Computed values

[HSEsol] AgCuB2S4 in No. 82: computed smallest direct gap = 2.93 eV, theoretical density = 4.51 g/cm³
[r2SCAN+rVV10] Ac2MgSb4 in No. 115: theoretical density = 6.99 g/cm³, energy relative to competing phases = 10 meV per atom, atomisation energy per atom = 3.92 eV atom⁻¹, total density of states (TDOS) at E_F = 0.23 per eV per atom
[r2SCAN+rVV10] ScPtGa in No. 62: highest nuclear quadrupole resonance frequency of ⁴⁵Sc = 0.89 MHz
[DFT (r2SCAN)] CdMg2N2 in No. 164 (remark: doubtful): m_h* (harmonic average over directions) = 1.303 m0
[DFT (PBE)] MnP2FeO6 in No. 146, biaxially strained by -1% in the (0001) plane: computed band gap = 0.76 eV
[r2SCAN+D3(BJ)] rock-salt SrSe in Fm-3m, -2.4% uniaxial strain along [110], other dimensions held: m_h* (harmonic average over directions) = 0.458 m0, strain energy E_s = 5.553 meV per atom, uniaxial tensile stress (negative in compression) = -2.211 GPa
[r2SCANh] Ca2TiSnO6 in P21/c: average volume per atom = 11.7 Å³/atom
[DFT (PBEsol)] WTaCSi in No. 156, in the WMoCSi lattice: density of states within about 0.2 eV of the Fermi energy = 0.620 states/eV per atom, average v_F = 2.953 10⁵ m/s, intraband plasma frequency ω_p (isotropic average) = 3.806 eV, intraband plasma energy for polarisation parallel to the basal plane = 3.635 eV, c-axis Drude plasma frequency = 4.128 eV, product of resistivity and electron mean free path, averaged over directions = 11.49 10⁻¹⁶ Ω m²